Computed values

Within Stillinger-Weber (force field), CdHgS2 (P-4m2) is found to have a volume of the conventional unit cell of 99.93 Å³ and a number of atoms in the cell of 4.
Within PBE, TiPdSb (P4/nmm) is found to have a volume of the conventional unit cell of 112.3 Å³ and a number of formula units Z of 2.
Within PBE, TaMoN (P4/nmm) is found to have a volume of the conventional unit cell of 74.92 Å³ and a number of formula units Z of 2.
Within PET-MAD-S 1.6 (machine-learned potential), Ti4Bi3Sb (R3) is found to have a volume of the conventional unit cell (hexagonal axes) of 510.5 Å³, a number of atoms in the cell of 24 and a volume per atom of 21.27 Å³.
Within OFR2, PdLiIn2 (Fm-3m) is found to have a volume of the conventional unit cell of 276.6 Å³ and a number of atoms in the cell of 16.
BaPt3P2 (C2/m) was studied in r2SCAN, where its volume of the conventional unit cell equals 243.2 Å³ and its number of atoms in the cell equals 12.
Within MEAM (force field), CoPt (Pm-3m) is found to have a volume of the conventional unit cell (2 atoms) of 26.34 Å³.
Within HSE06, Al2Ge3O9 (P2/m) is found to have a volume of the conventional unit cell (Z = 1) of 147.7 Å³.
Y2ZnRuO6 (Pbcm) was studied in r2SCAN, where its volume of the conventional unit cell (40 atoms) equals 489.6 Å³.
Within r2SCAN+rVV10, ScIn2 (Cmmm) is found to have a volume of the conventional unit cell (Z = 4) of 266.9 Å³.
NaAlPo2 (I-42d) was studied in r2SCAN, where its volume of the conventional unit cell (Z = 4) equals 591.4 Å³ and its volume per atom equals 36.96 Å³.
Within r2SCAN, Cs4NaSnWO3F9 (R3m) is found to have a volume of the conventional unit cell (hexagonal axes, 57 atoms) of 1051 Å³.
Within r2SCAN+rVV10, Rb3Pt2Sc3S10 (Cm) is found to have a volume of the conventional unit cell of 898.2 Å³ and a number of atoms in the cell of 36.
LaZnSi (P4/nmm) was studied in optB88-vdW, where its volume of the conventional unit cell (6 atoms) equals 138.7 Å³.
Within PET-OMat-S (machine-learned potential), LiSbS2 (C2/c) is found to have a volume of the conventional unit cell of 344.8 Å³ and a number of atoms in the cell of 16.
Within rVV10, HfW4S10 (C2/m) is found to have a volume of the conventional unit cell (Z = 2) of 589.4 Å³ and a volume per atom of 19.65 Å³.